r2SCAN gives CsScF4 (P4/mmm) a centroid of the occupied Cs p-projected density of states of -4.47 eV.
r2SCAN gives CsHfF5 (P4/mmm) a centroid of the occupied Cs p-projected density of states of -3.78 eV and an energy of the F p band bottom relative to the Cs p band top of -1.04 eV.